Computed values

rhombohedral Ca2Ni6SiB (R-3m) by r2SCAN → states at the Fermi level 0.45 per eV per atom
orthorhombic TaNbCo (Fmmm) by r2SCAN → states at the Fermi level 0.79 per eV per atom
cubic Tb3Ni6Ga2 (Im-3m) by r2SCAN → states at the Fermi level 0.69 per eV per atom
orthorhombic NbRuRhPt (Pmmm) by r2SCAN → states at the Fermi level 0.46 per eV per atom
tetragonal ScIr2Al2 (P4/mbm) by r2SCAN → states at the Fermi level 0.44 per eV per atom
ZrNiRhZn (I-4m2) by r2SCAN → states at the Fermi level 0.34 per eV per atom
hexagonal MgRh6Si4 (P-6m2) by r2SCAN → states at the Fermi level 0.33 per eV per atom
BaSrLa2Ir (P4/mmm) by r2SCAN → states at the Fermi level 0.81 per eV per atom
tetragonal NbNi9Ge2 (P4/mmm) by r2SCAN → states at the Fermi level 0.33 per eV per atom
orthorhombic YPdGe3 (Cmmm) by r2SCAN → states at the Fermi level 0.24 per eV per atom
Y3Mg3IrCu2 (P-62m) by r2SCAN → states at the Fermi level 0.90 per eV per atom
cubic K4NaNi3F12 (Im-3m) by r2SCAN+U → states at the Fermi level 0.22 per eV per atom
orthorhombic Sr3Ag9In2 (Immm) by r2SCAN → states at the Fermi level 0.45 per eV per atom
tetragonal IrZnIn4 (I4/mcm) by r2SCAN → states at the Fermi level 0.40 per eV per atom
Ti4CrIn3 (P4/mmm) by r2SCAN → states at the Fermi level 0.57 per eV per atom
hexagonal Sc2RuAl3 (P63/mmc) by r2SCAN → states at the Fermi level 0.63 per eV per atom
La2Cu7Ga3 (P2/m) by r2SCAN → states at the Fermi level 0.43 per eV per atom
TaCoAl2 (P4/mmm) by r2SCAN → states at the Fermi level 0.45 per eV per atom
NiAs-type AlAs (P63/mmc) by r2SCAN → states at the Fermi level 0.14 per eV per atom
Ca2MgZn3Si4 (P-4m2) by r2SCAN → states at the Fermi level 0.19 per eV per atom
BaSrMg2 (Fm-3m) by r2SCAN → states at the Fermi level 0.88 per eV per atom
Fr2TlAuCl6 (Fm-3m) by r2SCAN+rVV10 → states at the Fermi level 0.27 per eV per atom
rhombohedral Sb4Te3 (R-3m) by r2SCAN+rVV10 → states at the Fermi level 0.030 per eV per atom
tetragonal MgRhGa (I4mm) by r2SCAN → states at the Fermi level 0.41 per eV per atom